First-principles data

| Formula | Symmetry | Theory | Result |
|---|---|---|---|
| ZrNb2N3 | P-3m1 | GGA-PBEsol | volume of the unit cell (6 atoms) 64.99 Å³ |
| RbSbF6 | Fm-3m | r²SCAN | volume of the unit cell 816.3 Å³; number of formula units Z 4 |